Computed values

When La2RuCoO6 (space group Fm-3m) is calculated with HSE06 (remark: another spin order may be lower), the net moment is 5.0 μB/formula unit.

When Rh₃RuFe₄ (space group Cmmm) is calculated with r2SCAN, the net moment is 18.17 μB/formula unit.

When NiCrCa₃O₆ (space group C2/c) is calculated with r2SCAN (remark: another spin order may be lower), the net moment is 4.00 μB/formula unit.

When AgBa₂NaH₆ (space group P4/mmm) is calculated with r2SCAN, the net moment is 0.00 μB/formula unit.

When Au2Ir2Te5 (space group Pm) is calculated with r2SCAN+rVV10, the net moment is 0.00 μB/formula unit.

When Li3PbBi3ZnCl16 (space group P-4) is calculated with r2SCAN+rVV10, the net moment is 0.00 μB/formula unit.

When ZnLuGe (space group P6₃/mmc) is calculated with r2SCAN, the net moment is 0.00 μB/formula unit.

When Al₂CuGeO₆ (space group P3̄m1) is calculated with MS2 (remark: another spin order may be lower), the net moment is 1.12 μB/formula unit.

We ran LDA on Ga₂Fe₆B (space group P6̄2m) and found that its net moment is 11.29 μB/formula unit.

We ran r2SCAN on BeCdO₂ (space group I4̄2d) and found that its net moment is 0.00 μB/formula unit.

We ran PBE on FeBaSi (space group P2₁/c) (remark: another spin order may be lower) and found that its net moment is 1.72 μB/formula unit.

We ran r2SCAN+rVV10 on V₂SiSe₅ (space group C2/m) (remark: the magnetic order is undecided) and found that its net moment is 4.01 μB/formula unit.

We ran r2SCAN+U on AuCu₃Cs₂F₁₁ (space group P1) and found that its net moment is 1.00 μB/formula unit.

We ran r2SCAN on Ba3MgMn6Cu2As6Te2 (space group Imm2) (remark: the magnetic order is undecided) and found that its net moment is 0.09 μB/formula unit.

We ran HSE06 on KMo2O4 (space group P1) and found that its net moment is 0.00 μB/formula unit.

We ran r2SCAN on VZnMgO₄ (space group Imma) (remark: other calculations of this phase find no net moment) and found that its net moment is 1.00 μB/formula unit.

We ran r2SCAN+rVV10 on PdNbS₃ (space group P3̄1m) and found that its net moment is 0.00 μB/formula unit.

When CdCs₂Br₄ (space group Pnma) is calculated with r2SCAN+rVV10, the net moment is 0.00 μB/formula unit.

We ran r2SCAN on NaCl-type DyP (remark: 4f moments left out) and found that its net moment is 0.00 μB/formula unit.

When Ag4VO4Cl (space group P4/nmm) is calculated with r2SCAN, the net moment is 0.00 μB/formula unit.

We ran optB88-vdW+U on TiNb₂HfO₈ (space group Cmm2) (remark: another spin order may be lower) and found that its net moment is 2.05 μB/formula unit.

We ran LDA on CoNiMo₂ (space group P3m1) (remark: another spin order may be lower) and found that its net moment is 0.67 μB/formula unit.

We ran r2SCAN on MoCaF₆ (space group Fm3̄m) and found that its net moment is 0.00 μB/formula unit.

We ran PBEsol on CoRh₂Ru₂ (space group Immm) (remark: another spin order may be lower) and found that its net moment is 0.84 μB/formula unit.

When Y₂Sr₂Se₅ (space group P4/mmm) is calculated with r2SCAN, the net moment is 0.00 μB/formula unit.

When Mn2NTe (space group Cmcm) is calculated with r2SCAN (remark: the magnetic order is undecided), the net moment is 0.47 μB/formula unit.

We ran HSE06 on In₂GaFe₃ (space group P4/mmm) (remark: doubtful; another spin order may be lower) and found that its net moment is 7.63 μB/formula unit.

We ran r2SCAN on CsAlSi (space group P4/nmm) and found that its net moment is 0.00 μB/formula unit.

When GaCo₃Fe₂ (space group P4/mmm) is calculated with PBE (remark: another spin order may be lower), the net moment is 9.56 μB/formula unit.

We ran r2SCAN+rVV10 on Li4CeSn2 (space group R-3m) and found that its net moment is 0.00 μB/formula unit.

When OsLi₂O₅ (space group I4mm) is calculated with r2SCAN+rVV10, the net moment is 0.00 μB/formula unit.

When Ag3NiCoMnO6 (space group C2) is calculated with r2SCAN+U, the net moment is 0.00 μB/formula unit.